DFT results

formula, space group, case, method, surface energy σ [J/m2]
Ta4Ga2N, Pbam, "(100) slab, 10.8 Å slab", PET-MAD-S 1.6 (machine-learned potential), 2.90